Computed values

Formula & Space group & Method & Result \\
\hline
TaNbN2 & P4/mmm & optB88-vdW & volume of the conventional unit cell 43.79 Å³; number of atoms in the cell 4 \\
Mg₂Ge₂SbAs₃ & C2, monoclinic & PET-OMat-S+D3(BJ) (machine-learned potential) & volume of the conventional unit cell 416.9 Å³; number of formula units Z 2 \\
In₂PSb & I4̄2d, tetragonal & PET-OMat-S (machine-learned potential) & volume of the conventional unit cell 497.1 Å³; number of formula units Z 4; volume per atom 31.07 Å³ \\
Y₂Cu₃Be₄ & R3̄m, rhombohedral & DFT-PBE & volume of the conventional unit cell (hexagonal axes, 54 atoms) 755.5 Å³ \\